First-principles data

LiLa$_2$TaO$_6$ (P2$_1$/c) by r²SCAN => E$_{form}$ -3.40 eV per atom
FeScTaO$_5$ (P2$_1$/c) by r2SCAN+U => E$_{form}$ -3.00 eV per atom
thiospinel Co$_2$MnS$_4$ by r²SCAN => E$_{form}$ -0.68 eV per atom
β-La$_2$WO$_6$ (P2$_1$2$_1$2$_1$) by r²SCAN => E$_{form}$ -3.27 eV per atom; vs measured: La2WO6 (phase not stated): formation enthalpy -2807 kJ/mol
LaAu$_2$ZnAl$_2$ (P$\bar{3}$m1) by WC (remark: doubtful: it includes the strain energy of another functional's geometry) => E$_{form}$ -0.56 eV per atom
RhIrIn$_2$ (P4/mmm) by r²SCAN => E$_{form}$ -0.33 eV per atom
Cu$_3$ZnAl$_2$ (P4/mmm) by GAM => E$_{form}$ -0.15 eV per atom
CaLuAgTe$_3$ (P2$_1$/m) by r2SCAN+rVV10 => E$_{form}$ -1.30 eV per atom
BaGe$_2$As$_2$ (P4$_2$mc) by r2SCAN+rVV10 => E$_{form}$ -0.63 eV per atom
Ba$_4$Pd (Fdd2) by MACE-MPA-0 (machine-learned potential) => E$_{form}$ -0.27 eV per atom
Na$_4$MgSiGeSe$_6$ (P1) by SevenNet-l3i5 (machine-learned potential) => E$_{form}$ -0.92 eV per atom
ZnMn$_2$F$_6$ (Pnnm) by r2SCAN+U => E$_{form}$ -2.81 eV per atom
magnesium metastannate (Cmcm) by SevenNet-0+D3(BJ) (machine-learned potential) => E$_{form}$ -2.11 eV per atom
NbCd$_3$ (Pm$\bar{3}$m) by MACE-MPA-0 (machine-learned potential) => E$_{form}$ 0.15 eV per atom
KLiInF$_5$ (C2/c) by r²SCAN => E$_{form}$ -2.99 eV per atom
molybdenum(VI) oxide (P6$_3$) by r2SCAN+U => E$_{form}$ -1.85 eV per atom; vs measured: MoO3 (orthorhombic MoO3 type, Pnma): formation enthalpy -180.3 kcal/mol (298 K)
half-Heusler lithium zinc phosphide by LAK => E$_{form}$ -0.67 eV per atom
pyrite-type stannic oxide by r²SCAN => E$_{form}$ -1.77 eV per atom; vs measured: SnO2 (cassiterite, P42/mnm): formation enthalpy -2.01 eV/atom (298 K)
Sb2SiS5 (P-1) by r2SCAN+rVV10 => E$_{form}$ -0.43 eV per atom
cyanospinel potassium tetracyanocadmate by PBE0 => E$_{form}$ -0.07 eV per atom
CrV$_2$O$_6$ (Pc) by r2SCAN+U => E$_{form}$ -2.37 eV per atom
Li4CeCu3F12 (Im-3, cubic) by r2SCAN+U => E$_{form}$ -2.83 eV per atom
NaGeSi$_5$ (Pnma) by r²SCAN => E$_{form}$ 0.04 eV per atom
Ag$_2$Cu$_3$O$_6$ (C2/m) by r²SCAN => E$_{form}$ -0.45 eV per atom